DFT results

CdIn2SnAs4 [#121], free carriers (electrons) by HSE06+SOC -> thermopower S with 1e+18 carriers/cm³ at room temperature -90 μV/K, thermopower S with 1e+19 carriers/cm³ at room temperature -32 μV/K
K4Nb2OS10 [#29] by r²SCAN+rVV10 shifted to the HSE06 gap -> n∞ 2.24, ion-clamped dielectric constant 5.02, real refractive index (589 nm) 2.41, long-wavelength Δn 0.105, birefringence Δn at 589 nm 0.122, direct absorption edge (α = 1 μm⁻¹) 2.55 eV
PtTeSe [P3m1] by r²SCAN+rVV10 -> formation energy per atom -0.42 eV per atom
FeZnPb2O6 [#146], uniaxially strained by +3% along [0001], zero transverse strain by PBEsol+DMFT -> largest long-lived d-shell local moment in the paramagnetic state 4.632 Bohr magnetons, maximum instantaneous local moment of a d shell 4.673 Bohr magnetons
Cd3BeTe4 [I-42m], electrons by r²SCAN+SOC -> thermopower S with 1e+18 carriers/cm³ at 600 K -324 μV/K, thermopower S with 1e+19 carriers/cm³ at 600 K -147 μV/K, thermopower S with 1e+20 carriers/cm³ at 600 K -63 μV/K
MoFe3Co [#1] by r²SCAN+rVV10 (remark: doubtful) -> net spin moment 1.79 Bohr magnetons per atom
TiP2Se6 [#146] by r²SCAN+rVV10 -> occupation n_3d per Ti atom 2.6, Ti 3d-band center vs. VBM (occupied states) -2.07 eV, occupation n_3p per P atom 3.0, occupation n_4p per Se atom 4.4, Se 4p-band center vs. VBM (occupied states) -2.23 eV
inverse spinel magnesium gallate [#74], point defect Li_{Mg} by r²SCAN with HSE06 band edges (remark: further charges may be stable) -> no. of unpaired e⁻ (charge 0) 1, no. of unpaired e⁻ (charge -1) 0.00